DFT results

We ran PBE on hexagonal close-packed technetium and found that its volume of the unit cell is 28.79 Å³ and its number of atoms in the cell is 2.

We ran r2SCAN+rVV10 on AgMg2GaSe4 (space group I-42m) and found that its volume of the unit cell (16 atoms) is 404.0 Å³.

When GdY2Sc3O6(O2)3 (space group Cm) is calculated with PBE0, the volume of the unit cell is 424.1 Å³ and the number of formula units Z is 2.

We ran AM05 on KInS2 (space group C2/c) and found that its volume of the unit cell is 1828 Å³ and its number of formula units Z is 16.

We ran r2SCAN on NaZnGe (space group Imm2) and found that its volume of the unit cell is 231.8 Å³, its number of formula units Z is 4 and its volume per atom is 19.32 Å³.

We ran r2SCAN+rVV10 on NaVN2 (space group P4/nmm) and found that its volume of the unit cell is 100.2 Å³ and its number of formula units Z is 2.

When LaBiScAlO6 (space group R3) is calculated with HSE03, the volume of the unit cell (hexagonal axes) is 362.3 Å³ and the number of formula units Z is 3.

We ran r2SCANh on Li7N2Cl (space group R-3m) and found that its volume of the unit cell (hexagonal axes, 30 atoms) is 351.9 Å³.

We ran r2SCAN on Sr2Au3Al6 (space group P-62m) and found that its volume of the unit cell (Z = 1) is 234.9 Å³ and its volume per atom is 21.35 Å³.

We ran r2SCAN on K2MgH2F2 (space group I4/mmm) and found that its volume of the unit cell (14 atoms) is 203.3 Å³.

We ran r2SCAN+U on NaZnCo2F8 (space group Cmmm) and found that its volume of the unit cell is 283.9 Å³ and its number of atoms in the cell is 24.

We ran rev-vdW-DF2 on Ba2CdBr6 (space group P-31m) and found that its volume of the unit cell (Z = 1) is 342.0 Å³ and its volume per atom is 38.01 Å³.

We ran HSE06+D3 on C6H16Al2Cl4N2 (space group P-1) and found that its volume of the unit cell (30 atoms) is 342.7 Å³.

We ran r2SCAN on CaLa3Mg5 (space group Immm) and found that its volume of the unit cell is 2200 Å³ and its number of formula units Z is 8.

We ran PBEsol on KNaBaSn (space group F-43m) and found that its volume of the unit cell is 550.6 Å³, its number of formula units Z is 4 and its volume per atom is 34.41 Å³.

When Cs3Sb3O8 (space group P-3m1) is calculated with r2SCAN, the volume of the unit cell (14 atoms) is 289.2 Å³.